Simulation summary

intermetallic Y4MgAl12 (Im-3m, cubic) by r2SCAN => Bader volume averaged over Y sites 16.7 Å^3, Bader volume averaged over Mg sites 7.0 Å^3, Bader volume averaged over Al sites 22.1 Å^3